Within r²SCAN, Nb2Sn3Ge (Fdd2, No. 43) (+2.4% uniaxial strain along [001]) is found to have a computed band-gap energy of 0.0 eV.

Tm2OS2 (001) (P2_1/c, No. 14) (S-terminated, with S and O beneath, from the bulk band edges) was studied in r²SCAN (remark: 4f levels left out), where its surface ionization energy equals 6.5 eV.

Within vdW-DF-cx, cesium niobate (R3m, No. 160) (remark: doubtful) is found to have a hole effective mass (harmonic mean over directions) of 2.094 m_e.

Within r2SCAN+U, ZnCrSiO5 (P-1, No. 2) is found to have an atomic volume of 11 Å³ per atom.

Within r²SCAN, ScFeSi (Pnma, No. 62) is found to have a largest sphere-integrated spin magnetic moment of 2.43 μB and an E(best non-AM order) − E(best AM order) of -1.1 meV per magnetic atom.

Iron on the zinc site in Zn4TeSe3 (P-43m, No. 215) was studied in HSE, where its trap level Et − Ev (1+/0) equals 0.13 eV and its trap depth Ec − Et (1+/0) equals 1.99 eV.

K4WO5 (I4) (+1% biaxial strain in the (110) plane) was studied in GGA-PBEsol, where its conduction-band effective mass equals 0.70 m_e.

Within r2SCAN+rVV10, Rb2TiBr2Cl4 (I4/mmm, No. 139) is found to have a mean Bader atomic volume of rubidium of 27.1 Å³, a mean Bader atomic volume of titanium of 8.4 Å³, a mean Bader atomic volume of bromine of 34.9 Å³ and a mean Bader atomic volume of chlorine of 30.3 Å³.